Computed values

Mg(VO)2(PO4)2 in C2/m, monoclinic | r2SCAN+U | B0: 73 GPa
Sn5C3 in I-42m, tetragonal | GGA-PBEsol | B0: 93 GPa
CaTh3N4 in Pm-3m, cubic | r2SCAN+rVV10 | B0: 174 GPa
Li2NbO3 in Immm, orthorhombic | r2SCAN meta-GGA | B0: 149 GPa
Mn2TcO6 in P-31m | r2SCAN meta-GGA | B0: 253 GPa
Cd3Hg2S4Se in I-4m2, tetragonal | PET-OMat-S (machine-learned potential) | B0: 50 GPa
Ba4Cu2Si21 in Ama2, orthorhombic | r2SCAN meta-GGA | B0: 82 GPa
Li3VO4 in I4/mmm | GGA-PBEsol | B0: 113 GPa